Simulation summary

With r2SCAN + SOC, we obtain for hole carriers in cubic perovskite SrZrO₃ a Seebeck coefficient at 600 K and a carrier concentration of 1e+18 cm⁻³ of 809 uV/K, a Seebeck coefficient at 600 K and a carrier concentration of 1e+19 cm⁻³ of 611 uV/K, a Seebeck coefficient at 600 K and a carrier concentration of 1e+20 cm⁻³ of 413 uV/K and a Seebeck coefficient at 600 K and a carrier concentration of 1e+21 cm⁻³ of 219 uV/K.
Calculations on As₄SO₇ (P1̄, #2) (1.5 GPa) with rev-vdW-DF2 yield an electron effective mass of 1.55 m0.